Within DFT (r2SCAN), CaLaPtZn (space group Amm2) is found to have an elastic stiffness C44 of 21.8 GPa, an elastic stiffness C55 of 28.9 GPa and an elastic stiffness C66 of 29.3 GPa.

Ga1 Ir1 Ru1 Zn1 (space group F-43m, no. 216) (-2% biaxial strain in the (110) plane) was studied in PBEsol+DMFT, where its max. long-lived d moment (PM state) equals 0.216 μ_B, its max. instantaneous d moment equals 1.429 μ_B and its mass enhancement m*/m equals 1.167.

Within DFT (r2SCAN), Cu2 Ni5 Zn1 (space group I4/mmm, no. 139) is found to have a Zn quadrupolar coupling constant C$_{Q}$ (absolute value) of 1.57 MHz and a highest pure quadrupole resonance frequency of zinc of 0.471 MHz.

Within DFT (r2SCAN), 6H-Ba$_{4}$Ta$_{2}$O$_{9}$ (space group P6$_{3}$/m, no. 176) is found to have an in-plane electron effective mass m*$_{ab}$ of 1.0 m_e and an electron mass parallel to the c-axis of 1.0 m_e.

Within DFT (r2SCAN), Sr2AsN2 (space group C2/m) is found to have an elastic stiffness C11 of 99.0 GPa, an elastic stiffness C12 of 11.0 GPa, an elastic stiffness C13 of 31.4 GPa, an elastic stiffness C22 of 67.0 GPa, an elastic stiffness C23 of 18.6 GPa and an elastic stiffness C33 of 38.1 GPa.

Within r²SCAN+U shifted to the HSE06 gap, Mo1 O7 P2 (space group P2$_{1}$, no. 4) is found to have a calculated energy difference ΔE (absorption onset minus band gap) of 0.11 eV, an energy at which direct absorption first reaches 10 per micrometre of 2.26 eV, a direct-transition absorption coefficient α(589 nm) of 0.58 per μm and a photovoltaic efficiency limit of a 0.5 μm film from direct optical transitions of 13.6 %.

Within r²SCAN+rVV10, Li3AsO4·8H2O (space group P1) is found to have a formation energy per atom of -1.33 eV/atom.

Within DFT (r2SCAN), Ca1 Ge1 Ni2 Si1 (space group I4mm, no. 107) is found to have a worst-axis resistivity scaling figure of merit ρ$_{0}$ × λ of 11.6 ×10⁻¹⁶ Ω m².

Within r²SCAN+rVV10, a-Zr$_{0.54}$La$_{0.46}$O$_{1.77}$ (remark: a learned potential made the glass) is found to have a mass per unit volume of 5.823 g/cm3, a modulus of elasticity of 100.093 GPa, an average coordination number of the cations of 6.548, a mean bond length of 2.301 Å and a formation energy per atom of -3.722 eV/atom.

Within r²SCAN+U+rVV10, Br8 Sn1 V3 (space group R-3m, no. 166) is found to have an electron effective mass of 3.90 m_e.

Within DFT (r2SCAN), Cr2 H9 Na3 (space group P-3m1, no. 164) is found to have a Bader partial charge averaged over Na sites of 0.87 e, a Bader partial charge averaged over Cr sites of 1.20 e and a Bader partial charge averaged over H sites of -0.55 e.

Cu1 La1 O8 S2 (space group P-3m1, no. 164) was studied in DFT (r2SCAN), where its formation energy per atom equals -1.88 eV/atom.

Cd1 Cs1 Pr1 Se3 (space group Cmcm, no. 63) (-3% biaxial strain in the (001) plane) was studied in HISS, where its highest spin magnetic moment among all atomic sites equals 1.989 μ_B.

Cu2 Ge1 Hf2 Sb2 Si1 (space group P-4m2, no. 115) was studied in DFT-PBEsol, where its volume per atom equals 17.7 A^3/atom.

Within DFT (r2SCAN), La2 Pd3 Pt1 Si4 (space group P-4m2, no. 115) is found to have a worst-axis resistivity scaling figure of merit ρ$_{0}$ × λ of 32.6 ×10⁻¹⁶ Ω m².

Ga5PAs4 (space group I-4) was studied in DFT (r2SCAN), where its m$_{h}$* (harmonic average over directions) equals 0.144 m_e.

H7 K2 Mo1 (space group C2/c, no. 15) was studied in DFT (r2SCAN), where its K-site V$_{zz}$ equals 1.04 ×10²¹ V/m², its quadrupole asymmetry parameter for potassium equals 0.61, its K quadrupolar coupling constant C$_{Q}$ (absolute value) equals 1.51 MHz, its highest pure quadrupole resonance frequency of potassium equals 0.802 MHz, its Mo-site V$_{zz}$ equals 13.7 ×10²¹ V/m² and its quadrupole asymmetry parameter for molybdenum equals 0.14.

Within DFT (r2SCAN), an Au1 Ga1 Mg1(11-21) slab (space group P-62m, no. 189) (terminated by a half-occupied layer of Au, with Ga beneath and, on the other side, terminated by a half-occupied layer of Au, with 2 Au beneath) is found to have a mean surface energy γ of 0.91 J m-2 and a half the trace of the mean surface stress tensor (tensile positive) of 1.2 N/m.

As2 B5 N2 P1 (space group Cm, no. 8) was studied in DFT (r2SCAN), where its m$_{h}$* (harmonic average over directions) equals 0.292 m_e.

Cl on O's site in PbB4O7 (space group Pmn21) (site 2a at 0 0.76 0.39) was studied in r²SCAN with HSE06 band edges (remark: further charges may be stable), where its number of singly occupied orbitals in the +1 charge state equals 0.00 and its number of singly occupied orbitals in the 0 charge state equals 1.

Within r²SCAN+rVV10, Mg8InBi6 (space group R-3) is found to have an In-site V$_{zz}$ of 0.45 ×10²¹ V/m², a quadrupole asymmetry parameter for indium of 0.00, an In quadrupolar coupling constant C$_{Q}$ (absolute value) of 8.45 MHz, a highest pure quadrupole resonance frequency of indium of 1.41 MHz, a Bi-site V$_{zz}$ of 14.2 ×10²¹ V/m² and a quadrupole asymmetry parameter for bismuth of 0.80.

O3 Pt1 Se1 (space group P2$_{1}$/m, no. 11) was studied in r²SCAN+rVV10, where its Bader partial charge averaged over Pt sites equals 0.97 e, its Bader partial charge averaged over Se sites equals 2.05 e and its Bader partial charge averaged over O sites equals -1.01 e.

Within r²SCAN+rVV10, C$_{17}$H$_{19}$ClN$_{2}$S (space group Pc, no. 7) is found to have a hole effective mass perpendicular to the bc plane of 11 m_e and an effective hole mass along the crystallographic c axis of 26 m_e.

In on Li's site in Li2In2SiSe6 (space group Cc) (site 4a at 0.21 0.3 0.67) was studied in hybrid DFT (HSE06) (remark: further charges may be stable), where its double donor level (+2/+1) above E$_{v}$ equals 1.58 eV, its double donor level (+2/+1) below E$_{c}$ equals 0.87 eV, its donor level (+1/0) above E$_{v}$ equals 1.63 eV and its donor level (+1/0) below E$_{c}$ equals 0.83 eV.

Within DFT (r2SCAN), Al1 Fe1 Sc1 (space group Amm2, no. 38) is found to have a bulk modulus of 103 GPa.

Co1 Hf6 Te2 (space group P-62m, no. 189) was studied in DFT (r2SCAN), where its calculated band-gap energy equals 0.00 eV.

Within DFT (r2SCAN), Hf2PdZn16 (space group R3m) is found to have a reflectance at 450 nm of 53 %, a reflectance at 550 nm of 53 %, a reflectance at 633 nm of 55 % and a reflectance at 650 nm of 55 %.

Within PBEsol+DMFT, Zn incorporated on the Co sublattice ($\mathrm{Zn_{Co}}$) in Co2 Ge1 Mn1 (space group Fm-3m, no. 225) (1 in 16) is found to have a max. long-lived d moment (PM state) of 3.416 μ_B and a max. instantaneous d moment of 3.593 μ_B.

Ag1 Cu1 Sb1 (space group F-43m, no. 216) (-3% biaxial strain in the (001) plane) was studied in hybrid DFT (HSE06), where its lowest optical-branch frequency at the BZ center (negative for an imaginary mode) equals 83.75 cm⁻¹.

Ta incorporated on the Ge sublattice ($\mathrm{Ta_{Ge}}$) in As4 Be1 Ge2 Mg1 (space group I-4, no. 82) was studied in the study of a defect in HSE06 (with r²SCAN's lattice and size correction), where its E$_{C}$ − E$_{D}$ for Ta (HSE06) equals 0.66 eV, its HSE06 acceptor ionisation energy of the defect, measured from the top of the valence band equals 1.25 eV and its deepest defect energy level above the VBM or below the CBM, whichever is closer (DFT-HSE06) equals 0.60 eV.

Dy incorporated on the Li sublattice ($\mathrm{Dy_{Li}}$) in Al1 H6 K2 Li1 (space group R-3m, no. 166) (in equilibrium with the phases into which the crystal would decompose) was studied in r²SCAN with HSE06 band edges, where its midgap formation energy equals 2.72 eV.

Ag1 In1 Sn1 (space group Ima2, no. 46) was studied in DFT (r2SCAN), where its modulus of rigidity equals 15.4 GPa, its modulus of elasticity equals 42.7 GPa, its Poisson's ratio equals 0.38, its crystal density equals 8.24 g/cm3, its bulk modulus under hydrostatic loading equals 61.6 GPa and its universal anisotropy index A^U equals 0.34.